Calculated properties

Within HSE06, Cd2HgZnSe3S (space group Pmm2) is found to have a formation energy of -0.67 eV per atom.